Calculated properties

DFT (r2SCAN) run on hexagonal HfZr (P-6m2, no. 187) finished: shear modulus G = 53 GPa, Young's modulus = 135 GPa
DFT (r2SCAN) run on Ti4NiRh3 (P4/mmm) finished: shear modulus G = 50.9 GPa, Young's modulus = 141 GPa, lateral contraction ratio ν = 0.38, calculated density = 8.07 g/cm^3, bulk modulus under hydrostatic loading = 198 GPa, universal anisotropy factor A_U = 0.09
DFT (r2SCAN) run on trigonal MnPd3Cu2 (P-3m1, no. 164) finished: shear modulus G = 51.1 GPa, Young's modulus = 139 GPa, lateral contraction ratio ν = 0.36, calculated density = 10.1 g/cm^3, bulk modulus under hydrostatic loading = 162 GPa, universal anisotropy factor A_U = 4.2
r2SCAN+rVV10 run on C14H14N2Na2O5 (Pc) finished: shear modulus G = 9.4 GPa, Young's modulus = 24.0 GPa, lateral contraction ratio ν = 0.28, calculated density = 1.68 g/cm^3, bulk modulus under hydrostatic loading = 17.9 GPa, universal anisotropy factor A_U = 0.86
r2SCAN+rVV10 run on monoclinic Ba6PN2F3 (C2/m, no. 12) finished: shear modulus G = 16.7 GPa, Young's modulus = 44.4 GPa, lateral contraction ratio ν = 0.33, calculated density = 5.31 g/cm^3, bulk modulus under hydrostatic loading = 42.5 GPa, universal anisotropy factor A_U = 1.7
DFT (r2SCAN) run on tetragonal Pd4Au5 (I4/mmm, no. 139) finished: shear modulus G = 40.6 GPa, Young's modulus = 113 GPa, lateral contraction ratio ν = 0.39, calculated density = 16 g/cm^3, bulk modulus under hydrostatic loading = 169 GPa, universal anisotropy factor A_U = 1.2
DFT (r2SCAN) run on rhombohedral Hf3Fe8Ga (R3m, no. 160) finished: shear modulus G = 81 GPa, Young's modulus = 206 GPa
DFT (r2SCAN) run on Sr5Mo3O12 (P21/c) finished: shear modulus G = 62 GPa, Young's modulus = 163 GPa
DFT (r2SCAN) run on orthorhombic ZrSi (Pnma, no. 62) finished: shear modulus G = 97.0 GPa, Young's modulus = 239 GPa, lateral contraction ratio ν = 0.23, calculated density = 5.62 g/cm^3, bulk modulus under hydrostatic loading = 149 GPa, universal anisotropy factor A_U = 0.33 [measured: ZrSi (phase not stated): density 5.56 g/cm³ (X-ray)]
r2SCAN+rVV10 run on C8H16Br4S4Sn (Cmcm) finished: shear modulus G = 8.5 GPa, Young's modulus = 21.5 GPa, lateral contraction ratio ν = 0.26, calculated density = 2.67 g/cm^3, bulk modulus under hydrostatic loading = 14.1 GPa, universal anisotropy factor A_U = 1.7
DFT (r2SCAN) run on tetragonal YFeSi3 (I4mm, no. 107) finished: shear modulus G = 72.4 GPa, Young's modulus = 183 GPa
DFT (r2SCAN) run on cubic MgHfCoRh (F-43m, no. 216) finished: shear modulus G = 64.8 GPa, Young's modulus = 168 GPa, lateral contraction ratio ν = 0.30, calculated density = 9.89 g/cm^3, bulk modulus under hydrostatic loading = 138 GPa, universal anisotropy factor A_U = 0.16
DFT (r2SCAN) run on rhombohedral SrSi2S5 (R-3c, no. 167) finished: shear modulus G = 19 GPa, Young's modulus = 48 GPa
r2SCAN+U run on monoclinic RbFeBP2O8(OH) (P2_1/c, no. 14) finished: shear modulus G = 28.1 GPa, Young's modulus = 69.0 GPa, lateral contraction ratio ν = 0.23, calculated density = 3.19 g/cm^3, bulk modulus under hydrostatic loading = 32.5 GPa, universal anisotropy factor A_U = 2.8
DFT (r2SCAN) run on PrZnGa (P63/mmc) finished: shear modulus G = 52.9 GPa, Young's modulus = 127 GPa, lateral contraction ratio ν = 0.20, calculated density = 6.81 g/cm^3, bulk modulus under hydrostatic loading = 68.9 GPa, universal anisotropy factor A_U = 0.55
DFT (r2SCAN) run on ZnAuF5 (P-1) finished: shear modulus G = 20 GPa, Young's modulus = 52 GPa
DFT (r2SCAN) run on orthorhombic Ti3Ga2Sn (Cmmm, no. 65) finished: shear modulus G = 68.4 GPa, Young's modulus = 170 GPa, lateral contraction ratio ν = 0.25, calculated density = 6.65 g/cm^3, bulk modulus under hydrostatic loading = 111 GPa, universal anisotropy factor A_U = 0.75
DFT (r2SCAN) run on monoclinic Zr2Cr3Mn (C2/m, no. 12) finished: shear modulus G = 65.1 GPa, Young's modulus = 158 GPa, lateral contraction ratio ν = 0.22, calculated density = 6.55 g/cm^3, bulk modulus under hydrostatic loading = 92.7 GPa, universal anisotropy factor A_U = 0.17
DFT (r2SCAN) run on hexagonal La3Ag3Au2 (P-62m, no. 189) finished: shear modulus G = 21.2 GPa, Young's modulus = 57.5 GPa, lateral contraction ratio ν = 0.36, calculated density = 9.22 g/cm^3, bulk modulus under hydrostatic loading = 67.3 GPa, universal anisotropy factor A_U = 0.11
r2SCAN+U+rVV10 run on tetragonal BaCu2O2 (I4_1/amd, no. 141) finished: shear modulus G = 24 GPa, Young's modulus = 65 GPa
DFT (r2SCAN) run on orthorhombic LaZn2Al (Cmcm, no. 63) finished: shear modulus G = 47.0 GPa, Young's modulus = 115 GPa, lateral contraction ratio ν = 0.22, calculated density = 5.97 g/cm^3, bulk modulus under hydrostatic loading = 69.0 GPa, universal anisotropy factor A_U = 0.25
DFT (r2SCAN) run on C14 LuMg2 (P6_3/mmc, no. 194) finished: shear modulus G = 29.6 GPa, Young's modulus = 73.6 GPa, lateral contraction ratio ν = 0.24, calculated density = 5.01 g/cm^3, bulk modulus under hydrostatic loading = 47.5 GPa, universal anisotropy factor A_U = 0.07
DFT (r2SCAN) run on tetragonal SrFeAuP (P4/nmm, no. 129) finished: shear modulus G = 34.1 GPa, Young's modulus = 88.0 GPa, lateral contraction ratio ν = 0.29, calculated density = 7.52 g/cm^3, bulk modulus under hydrostatic loading = 69.4 GPa, universal anisotropy factor A_U = 0.84
r2SCAN+rVV10 run on Ca3Rh2Bi4 (C2/m) finished: shear modulus G = 16.3 GPa, Young's modulus = 44.2 GPa, lateral contraction ratio ν = 0.36, calculated density = 8.13 g/cm^3, bulk modulus under hydrostatic loading = 51.6 GPa, universal anisotropy factor A_U = 1.6
DFT (r2SCAN) run on monoclinic Sr2AsN2 (C2/m, no. 12) finished: shear modulus G = 16.1 GPa, Young's modulus = 41.7 GPa, lateral contraction ratio ν = 0.29, calculated density = 3.98 g/cm^3, bulk modulus under hydrostatic loading = 30.6 GPa, universal anisotropy factor A_U = 7.5
DFT (r2SCAN) run on cubic MgTiRhAl (F-43m, no. 216) finished: shear modulus G = 67.4 GPa, Young's modulus = 174 GPa, lateral contraction ratio ν = 0.29, calculated density = 5.56 g/cm^3, bulk modulus under hydrostatic loading = 141 GPa, universal anisotropy factor A_U = 1.7
DFT (r2SCAN) run on monoclinic La2IrGa2 (C2/m, no. 12) finished: shear modulus G = 14.3 GPa, Young's modulus = 40.3 GPa, lateral contraction ratio ν = 0.41, calculated density = 8.41 g/cm^3, bulk modulus under hydrostatic loading = 70.3 GPa, universal anisotropy factor A_U = 4.2
DFT (r2SCAN) run on orthorhombic Sr2Fe3O3S2 (Pbam, no. 55) finished: shear modulus G = 44.6 GPa, Young's modulus = 115 GPa, lateral contraction ratio ν = 0.29, calculated density = 5.08 g/cm^3, bulk modulus under hydrostatic loading = 87.7 GPa, universal anisotropy factor A_U = 1.1
DFT (r2SCAN) run on rhombohedral Ba2Pt6GeAs (R-3m, no. 166) finished: shear modulus G = 30.3 GPa, Young's modulus = 83.7 GPa, lateral contraction ratio ν = 0.38, calculated density = 12.2 g/cm^3, bulk modulus under hydrostatic loading = 118 GPa, universal anisotropy factor A_U = 0.86
DFT (r2SCAN) run on Fe2NiPt4Cu (P4mm) finished: shear modulus G = 85.3 GPa, Young's modulus = 227 GPa, lateral contraction ratio ν = 0.33, calculated density = 15.5 g/cm^3, bulk modulus under hydrostatic loading = 220 GPa, universal anisotropy factor A_U = 0.65
DFT (r2SCAN) run on Y2MnAl3 (R-3m) finished: shear modulus G = 61 GPa, Young's modulus = 145 GPa
DFT (r2SCAN) run on ZnTaO3F (P-1) finished: shear modulus G = 36.1 GPa, Young's modulus = 93.0 GPa, lateral contraction ratio ν = 0.29, calculated density = 6.81 g/cm^3, bulk modulus under hydrostatic loading = 42.4 GPa, universal anisotropy factor A_U = 4.4